We ran DFT-PBEsol on Ba2 In2 O5 (P21/c, No. 14) and found that its volume of the conventional unit cell is 405.7 Å³ and its number of atoms in the cell is 18.
When A15 Nb3Al (Pm-3n) is calculated with vdW-DF-cx, the volume of the conventional unit cell (Z = 2) is 136.8 Å³ and the volume per atom is 17.10 Å³.
We ran SevenNet-l3i5 (machine-learned potential) on Nb6Mo2CoNi3Cu4 (Fmm2) (remark: doubtful: it relaxed to a cell whose proportions differ from the given one's by over 8%) and found that its volume of the conventional unit cell is 926.5 Å³ and its number of formula units Z is 4.
When Mo1 N1 (F-43m, No. 216) is calculated with MS1, the volume of the conventional unit cell (8 atoms) is 99.49 Å³.
We ran DFT-PBEsol on VGeO4 (I41md) and found that its volume of the conventional unit cell (24 atoms) is 230.0 Å³.
When Ca2 Nb2 O7 (Cc, No. 9) is calculated with DFT-r2SCAN, the volume of the conventional unit cell is 1139 Å³, the number of formula units Z is 8 and the volume per atom is 12.94 Å³.
When Fe2O2(SO4) (I4/mcm) is calculated with r2SCAN+U, the volume of the conventional unit cell (Z = 4) is 489.2 Å³.
When Au1 O2 Sc1 (R-3m, No. 166) is calculated with PET-OMAD-S (machine-learned potential), the volume of the conventional unit cell (hexagonal axes) is 162.4 Å³ and the number of atoms in the cell is 12.
We ran r2SCAN+SOC on Au1 Ca1 In1 Pt1 (R3m, No. 160) and found that its volume of the conventional unit cell (hexagonal axes, Z = 3) is 265.4 Å³.
We ran MACE-MPA-0 (machine-learned potential) on C1 N1 Nb2 (P4/mmm, No. 123) and found that its volume of the conventional unit cell (Z = 1) is 44.53 Å³.
We ran DFT-r2SCAN on Al1 In4 Sb5 (Cm, No. 8) and found that its volume of the conventional unit cell is 679.5 Å³, its number of formula units Z is 2 and its volume per atom is 33.97 Å³.
We ran DFT-r2SCAN on Ga1 O6 Sc3 (R-3, No. 148) and found that its volume of the conventional unit cell (hexagonal axes, 60 atoms) is 681.6 Å³.
When Al2 Ga2 Nb1 Zr1 (Imm2, No. 44) is calculated with SCAN+rVV10, the volume of the conventional unit cell is 192.7 Å³, the number of atoms in the cell is 12 and the volume per atom is 16.06 Å³.
We ran AM05 on P1 Sc1 (P-6m2, No. 187) and found that its volume of the conventional unit cell is 37.85 Å³ and its number of formula units Z is 1.
When Al2 As1 B6 P2 Sb5 (Cm, No. 8) is calculated with DFT-r2SCAN, the volume of the conventional unit cell (32 atoms) is 586.4 Å³.
We ran rev-vdW-DF2 on TiS2 (P-3m1) and found that its volume of the conventional unit cell is 56.46 Å³ and its number of formula units Z is 1.